Calculated properties

According to GGA-PBEsol, CuH (space group P63mc) has an elastic constant C33 of 173 GPa, an elastic constant C44 of 37.4 GPa and an elastic constant C66 of 33.4 GPa.

At the GGA-PBEsol level, SrMg2PtCd (space group I4mm) shows an elastic constant C33 of 77.17 GPa, an elastic constant C44 of 22.72 GPa, a Drude plasma energy (mean over directions) of 5.084 eV, a Drude plasma energy (in the basal plane) of 4.995 eV, a Drude plasma energy (along c) of 5.260 eV and a resistivity times mean free path, ρλ (mean over directions) of 13.98 10⁻¹⁶ Ω m².

At the HISS level, CaIrN (space group P4_2/mmc) (remark: doubtful: it relaxed to a cell whose proportions differ from the given one's by over 8%) shows an elastic constant C33 of 128.5 GPa, an elastic constant C44 of 37.33 GPa, a Poisson's ratio (Hill average) of 0.283, a longitudinal speed of sound in a polycrystal of 5.218 km/s, a transverse speed of sound in a polycrystal of 2.870 km/s and an elastic Debye temperature of 373.9 K.

At the GGA-PBEsol level, TaCrN (space group P31m) shows an elastic constant C33 of 432.6 GPa, an elastic constant C44 of 167.4 GPa, a Poisson's ratio (Hill average) of 0.294, a longitudinal speed of sound in a polycrystal of 6.337 km/s, a transverse speed of sound in a polycrystal of 3.421 km/s and an elastic Debye temperature of 506.9 K.